DFT results

Mg9Si5 in P63/m, hexagonal, CB electrons | HSE06+SOC | highest power factor over relaxation time (300 K): 14 ×10¹⁰ W/(m K² s) | highest power factor over relaxation time (600 K): 37 ×10¹⁰ W/(m K² s) | highest power factor over relaxation time (900 K): 59 ×10¹⁰ W/(m K² s)